r2SCAN+U predicts that MnF3 in I41/a has a total spin moment of 4.0 μB per formula unit.
r2SCAN predicts that LaAg3O4 in Pm-3n has a total magnetic moment of 0.00 μB/formula unit.
r2SCAN predicts that Sn2CdLa in P4/mmm has a total spin moment of 0.00 μB per formula unit.
PBEsol gives AlGaTm in P-6m2 (remark: 4f moments left out) a total spin moment per formula unit of 0.00 μB.
LDA gives PdAs6P in Pm-3m a net moment per formula unit of 0.00 μB.
PBEsol+SOC predicts that L10 PtFe has a net magnetic moment of 3.15 μB/formula unit.
r2SCAN+D4 gives As2Te2Se in R-3m a total magnetic moment of 0.00 μB/formula unit.
r2SCAN predicts that Al4Ni15Si in P4/mmm has a net magnetic moment of 3.94 μB per formula unit.
PBE+U gives Gd4GeSb7 in P1 a net magnetic moment of 0.00 μB per formula unit.
HSE06 gives Na2ZnSiO4 in Pc a total magnetic moment of 0.00 μB per formula unit.
r2SCAN predicts that W5BP2 in I4/mcm has a total spin moment of 0.00 μB per formula unit.
HSE06 gives SnBaO3 in R-3 a net moment of 0.00 μB/formula unit.
r2SCAN predicts that Fe3Rh in P4/mmm has a total magnetic moment of 9.63 μB per formula unit.
PBE gives VGaCu2Se4 in I-4 (remark: another spin order may be lower) a total magnetic moment per formula unit of 2.0 μB.
r2SCAN predicts that MoNa2OF5 in I4mm (remark: another spin order may be lower) has a net moment of 1.00 μB/formula unit.
r2SCAN+rVV10 gives C6H8MnN8O4 in Pnnm a total magnetic moment per formula unit of 0.00 μB.
r2SCAN+rVV10 gives CdSbSe in R-3m a total magnetic moment of 0.00 μB per formula unit.
r2SCAN gives BaAg2Te2 in Pnma a total magnetic moment of 0.00 μB/formula unit.
r2SCAN predicts that AlC2P in I-42d has a total magnetic moment per formula unit of 0.00 μB.
HSE06 gives Ni2VCa2 in C2/m a magnetic moment per formula unit of 0.00 μB.
PBEsol predicts that SnHf3C in Pm-3m has a magnetic moment of 0.00 μB/formula unit.
r2SCAN+rVV10 gives RaAc2Te3S3 in P21/m a net magnetic moment of 0.00 μB per formula unit.
PBE gives Ta2RuS2 in I4/mmm a magnetic moment of 0.00 μB per formula unit.
r2SCAN predicts that UY2N3 in Immm has a magnetic moment of 0.00 μB/formula unit.